Within DFT-r2SCAN, RbOH [Cmc21, No. 36] is found to have a net magnetic moment of 0.00 μB/formula unit.